DFT results

Formula; Space group; Theory; Remark; Band gap energy Eg at T = 300 K (r2SCAN) [eV]
chalcopyrite BeGeAs₂; -; r²SCAN; -; 0.81
CaO2; Pna21; r²SCAN; The zero-point shift is larger than 1.5 eV, far beyond any that we have tested, so it's doubtful; 2.37